Crystal	Symmetry	Functional	n-type PF_max (averaged over directions, model fitted to full electron-phonon matrix elements) [μW/(cm K²)]
BaCdO$_{2}$	Pnma	a model fitted to full electron-phonon transport (PBEsol, on bands fitted to HSE06's)	2.6